Simulation summary

| Crystal | Space group | System | Theory | Energy relative to the P1 order with 58% unlike pairs [meV/atom] |
|---|---|---|---|---|
| Fe2Si8As3P5 | No. 1 | ordered, space group P1, 47% unlike pairs | PET-OMat-S (machine-learned potential) | 5.030 |